Calculated properties

crystal  space group  case  method  remark  RPBE energy barrier for dissociative chemisorption of O2(g) [eV]
TcIr3  P63/mmc  (0001) surface  RPBE  on (0001), nearest to Tc  0.01